Simulation summary

EuV2O6 in C2/m | r2SCAN | energy of formation: -2.84 eV/atom
Co5GaSc2Si2 in P4/mbm | r2SCAN | energy of formation: -0.43 eV/atom
F4PdRa in Cmc21 | r2SCAN | energy of formation: -2.77 eV/atom
Br4F2Rb2Re in C2/m | r2SCAN+rVV10 | energy of formation: -1.71 eV/atom
Hg3MgSe2Te2 in P3m1 | LDA (remark: doubtful: it includes the strain energy of another functional's geometry) | energy of formation: -0.32 eV/atom
CdOSSr in P63mc | r2SCAN | energy of formation: -1.91 eV/atom
Y3Zn2In3 in P-62m | HSE06 (remark: doubtful: it relaxed to a cell whose proportions differ from the given one's by over 8%) | energy of formation: -0.51 eV/atom
C2RhSr2 in P-3m1 | r2SCAN | energy of formation: -0.29 eV/atom
HfO8Sn2Zr in P422 | PBEsol | energy of formation: -2.59 eV/atom
RuZr3 in Pm-3n | PET-MAD-S 1.6 (machine-learned potential) | energy of formation: -0.18 eV/atom
Pa3Pd2Si4 in C2/m | r2SCAN | energy of formation: -0.71 eV/atom
alunite (Al3H6KO14S2) | PBE | energy of formation: -1.82 eV/atom; vs experimental value: formation enthalpy -5169.8 kJ/mol, or -2.0608 eV/atom (alunite, 298 K, synthetic, almost stoichiometric)
Ni2P in P-62m | vdW-DF3-opt2 | energy of formation: -0.49 eV/atom; vs experimental value: formation enthalpy -44 kcal/mol, or -0.636 eV/atom (298 K)
Sr3PbS4 in Pm-3m | PET-OMAD-S (machine-learned potential) | energy of formation: -1.80 eV/atom
Sr2BiTaO6 in C2/m | r2SCAN | energy of formation: -2.75 eV/atom
C3Si3Sn2 in Amm2 | PBEsol | energy of formation: 0.71 eV/atom
Br3Cl3Cs2InNa in Fmm2 | TM | energy of formation: -1.74 eV/atom
inverse spinel Fe2NiO4 in Imma | HSEsol | energy of formation: -1.74 eV/atom; vs experimental value: Fe2NiO4 (Fd-3m): formation enthalpy -1081.1 kJ/mol
AlC2Hf4P in P-6m2 | r2SCAN | energy of formation: -0.98 eV/atom
F10Rb4TiV in C2/m | PBEsol | energy of formation: -3.01 eV/atom
CeLi2ScSe4 in P2/m | r2SCAN | energy of formation: -1.85 eV/atom
BaCoGa4 in Pmma | r2SCAN | energy of formation: -0.34 eV/atom
CN2Ti3 in Immm | r2SCAN | energy of formation: -1.66 eV/atom
MnSe6Ti3 in R-3 | r2SCAN+rVV10 | energy of formation: -1.28 eV/atom